Calculated properties

r²SCAN run on Co8Cu [I4/mmm] finished: volume of the unit cell = 195.8 Å³, number of atoms in the cell = 18, volume per atom = 10.88 Å³
r²SCAN run on InAl2P3 [No. 119] finished: conventional cell volume = 265.0 Å³, number of formula units Z = 2
PET-OMAD-S (machine-learned potential) run on Cs2PbSb2 [Ibam] finished: cell volume = 940.6 Å³, number of atoms in the cell = 20
vdW-DF3-opt2 run on ZnN [No. 216] finished: unit-cell volume (Z = 4) = 93.59 Å³, volume per atom = 11.70 Å³
SG4 run on Ti3AlC2N2 [No. 156] finished: cell volume = 88.87 Å³, number of formula units Z = 1
r2SCAN+D3(BJ)+SOC run on ZrTe2 [No. 166] finished: unit cell volume (hexagonal axes, Z = 3) = 286.6 Å³
r2SCAN+rVV10 run on CH7N3O4S [P21/c] finished: unit cell volume (Z = 4) = 555.5 Å³
GGA-PBEsol run on HfPN [P4/nmm] finished: unit cell volume (6 atoms) = 74.64 Å³, volume per atom = 12.44 Å³